First-principles data

Formula & Symmetry & System & Method & Phonon-limited electrical resistivity at 300 K [μΩ·cm] & Minimum over directions of the phonon-limited resistivity ρ at 300 K (r2SCAN, with SOC correction if any) [μΩ·cm] & r2SCAN electrical resistivity anisotropy ratio (max/min, including any SOC correction) & r2SCAN electron mean free path at 300 K, including any spin-orbit correction [nm] & τ_Drude (300 K, r2SCAN, SOC-corrected where applicable) [fs] & Electrical resistivity of a square nanowire 8 nm wide at 300 K (r2SCAN, with any SOC correction) [μΩ·cm] \\
\hline
Pt₃Cu₄Zn & Pmmm, orthorhombic & spin-orbit: if heavy & the Boltzmann equation for a metal (on r2SCAN's electron-phonon coupling, with PBEsol's spin-orbit correction) & 6.83 & 5.96 & 1.39 & 17.7 & 23.5 & 19.0 \\